Computed values

r2SCAN meta-GGA predicts that Mg3Ta2O8 (No. 15) has an elastic stiffness constant C44 of 64.0 GPa, an elastic stiffness constant C55 of 60.4 GPa, an elastic stiffness constant C66 of 54.8 GPa, an elastic stiffness constant C15 of -14.7 GPa, an elastic stiffness constant C25 of 11.4 GPa and an elastic stiffness constant C35 of -13.2 GPa.